crystal  symmetry  functional  energy of formation [eV per atom]
BaPb₂F₆  I4/mmm  r²SCAN  -3.09
LiCoGaH5  P4/nmm  r²SCAN  -0.10
NaTlMn2O8  I-4  r²SCAN  -1.33
ordered BeSe₀.₅S₀.₅  Pna2₁  HSEsol  -1.08